Computed values

- orthorhombic calcium chromium oxide CaCrO3 in Pnma: r2SCAN+U bulk over shear modulus 1.79, longitudinal sound speed 8.74 km/s, transverse sound speed 4.94 km/s, mean sound speed 5.50 km/s, Debye temperature 748 K, minimum lattice thermal conductivity 2.2 W/(m K)
- orthorhombic TbCsSiS4 in P2_12_12_1, at 600 K: r2SCAN+rVV10 median speed (heat carriers along the best direction) 1.3 km/s, median lifetime (heat carriers along the best direction) 3.7 ps
- W2MoTe4S2 in P3m1: r2SCAN+rVV10 plasma frequency 0.44 eV, rms Fermi velocity 1.80 ×10⁵ m/s, resistivity times mean free path 535 ×10⁻¹⁶ Ω m², lowest plasma frequency 0.01 eV, highest plasma frequency 0.54 eV, resistivity times mean free path along best axis 357 ×10⁻¹⁶ Ω m²
- LuZnSn2 in P4/nmm: r2SCAN meta-GGA (remark: metallic, and in good metals electrons carry most of the heat) electronic thermal conductivity by Wiedemann Franz at 300 K 28 W/(m K), bulk over shear modulus 2.26, longitudinal sound speed 3.53 km/s, transverse sound speed 1.86 km/s, mean sound speed 2.08 km/s, Debye temperature 220 K, minimum lattice thermal conductivity 0.51 W/(m K)
- trigonal Zr2Pd3In intermetallic in P-3m1: r2SCAN meta-GGA electrons per atom (filled shells, In 5p) 2.5, band centre from the Fermi level (filled shells, In 5p) -2.86 eV
- ThFe2Si2 in I4/mmm: DFT (PBEsol) shear modulus 93 GPa, Young's modulus 236 GPa
- monoclinic rubidium gallium scandium oxide Rb2GaScO4 in P2/m, on the lattice of K2GaScO4: DFT (PBEsol) lowest optical phonon at the zone centre (negative if imaginary) 103.3 cm⁻¹, mean electronic relative permittivity 4.173, long-wavelength refractive index (mean over directions) 2.043
- triclinic C12H4F4Br2O2 in P-1: r2SCAN+D3(BJ) (remark: doubtful) mean electron effective mass 2.32 electron masses
- tetragonal Mg2AuSn intermetallic in P4/mmm, (110) face, 13.8 Å film: HSE03+SOC density of states within about 0.2 eV of the Fermi level 0.315 states/eV per atom
- monoclinic Ac3Si2S8I in C2/c, Si-site P: r2SCAN+rVV10 with HSE06 band edges (remark: further charges may be stable) zero phonon line (hole capture at charge -1) 2.30 eV, relaxation energy (hole capture at charge -1) 1.22 eV, mean phonon energy (hole capture at charge -1) 20 meV, lower bound on the Huang Rhys factor (hole capture at charge -1) 61.6, classical barrier to nonradiative capture (hole capture at charge -1) 0.24 eV, emission peak if radiative (hole capture at charge -1) 1.08 eV
- La2I5Cl in Pm: r2SCAN+rVV10 electrons per atom (filled shells, La 5d) 1.7, electrons per atom (filled shells, La 4f) 0.2, band centre from the valence band top (filled shells, La 4f) -1.41 eV, electrons per atom (filled shells, I 5p) 5.3, band centre from the valence band top (filled shells, I 5p) -1.66 eV, electrons per atom (filled shells, Cl 3p) 5.4
- cubic Zr2FeZn intermetallic in Fm-3m: DFT (PBEsol) bulk modulus 132 GPa
- trigonal TiHfCSb in P-3m1: r2SCAN meta-GGA permittivity at 633 nm (ε1) -2.1, permittivity at 633 nm (ε2) 17
- triclinic C42H22O2N6S8 in P-1: rev-vdW-DF2 formation energy 0.07 eV per atom
- monoclinic ordered Zr0.5Ti2.5N2 (100) surface in C2/m: r2SCAN meta-GGA adsorption energy of F by r2SCAN -2.305 eV
- triclinic C17H12FNO in P-1: r2SCAN+rVV10 hole mass (at 10° from a) 1.7 m_e, hole mass (at 16° from the normal to the ab plane) 4.6 m_e, hole mass (at 4° from the normal to the ac plane) 46 m_e
- Cu2MgTiS4 in I-42m, Ti on Mg's site, in the growth that favours it most: r2SCAN with HSE06 band edges formation energy with Fermi level in mid gap 1.43 eV
- Ca4AlSi3 in Pmm2: r2SCAN meta-GGA elastic constant (C11) 116 GPa, elastic constant (C12) 25.7 GPa, elastic constant (C13) 26.8 GPa, elastic constant (C22) 94.3 GPa, elastic constant (C23) 25.5 GPa, elastic constant (C33) 97.1 GPa
- orthorhombic ScNiGa3 intermetallic in Pnma: r2SCAN meta-GGA plasma frequency 3.58 eV, rms Fermi velocity 4.46 ×10⁵ m/s, resistivity times mean free path 17.9 ×10⁻¹⁶ Ω m², lowest plasma frequency 2.33 eV, highest plasma frequency 4.94 eV, resistivity times mean free path along best axis 9.79 ×10⁻¹⁶ Ω m²
- amorphous C91H9 at 2.375 g/cm³: r2SCAN+rVV10 (remark: a learned potential made the glass) harmonic heat capacity (100 K) 0.119 J/(g K), harmonic heat capacity (150 K) 0.264 J/(g K), harmonic heat capacity (200 K) 0.433 J/(g K), harmonic heat capacity (250 K) 0.608 J/(g K), harmonic heat capacity (300 K) 0.778 J/(g K), harmonic heat capacity (400 K) 1.08 J/(g K)
- tetragonal strontium magnesium hydride SrMg2H6 in P4/mmm, at 4 GPa: DFT (PBEsol) lowest optical phonon at the zone centre (negative if imaginary) 168.6 cm⁻¹, mean electronic relative permittivity 3.915, long-wavelength refractive index (mean over directions) 1.978, birefringence (extraordinary less ordinary index) -0.128
- monoclinic CeRb2Cl4F2 in C2/m: r2SCAN+rVV10 shifted to the HSE06 gap refractive index at 589 nm (at 48° from c) 1.66, refractive index at 589 nm (at 38° from a) 1.78, refractive index at 589 nm (along b) 1.81
- orthorhombic MoCo2Ir intermetallic in Amm2: r2SCAN meta-GGA elastic constant (C11) 498 GPa, elastic constant (C12) 134 GPa, elastic constant (C13) 150 GPa, elastic constant (C22) 490 GPa, elastic constant (C23) 170 GPa, elastic constant (C33) 458 GPa
- orthorhombic Y2Zn intermetallic in Pnma: r2SCAN meta-GGA mean Bader charge (Y) 1.24 e, mean Bader charge (Zn) -2.47 e